Q: What does r2SCAN, harmonic give for L12 MnPd3 [Pm-3m]?
A: The r2SCAN most negative phonon frequency (0 if no imaginary modes) is 0 cm^-1, the r²SCAN maximum phonon frequency ω_max is 238 cm^-1, the average phonon frequency (r2SCAN) is 147 cm^-1, the upper-to-lower edge frequency ratio of the lowest phonon band gap (r2SCAN, 1 if no gap) is 1, the zero-point energy (ZPE) calculated with r2SCAN is 27.3 meV per atom and the r2SCAN phonon entropy Sph(298 K) is 142.0 J/(mol K).

Q: What does harmonic phonons (r2SCAN, with PBEsol+U's Born charges) give for VS [P6₃/mmc]?
A: The r2SCAN most negative phonon frequency (0 if no imaginary modes) is 0 cm^-1, the r²SCAN maximum phonon frequency ω_max is 372 cm^-1, the average phonon frequency (r2SCAN) is 243 cm^-1, the upper-to-lower edge frequency ratio of the lowest phonon band gap (r2SCAN, 1 if no gap) is 1.13, the zero-point energy (ZPE) calculated with r2SCAN is 45.2 meV per atom and the r2SCAN phonon entropy Sph(298 K) is 48.4 J/(mol K).
When VS (P63/mmc) is measured, the standard entropy is 60.7 J/(mol K) (B8, 298 K).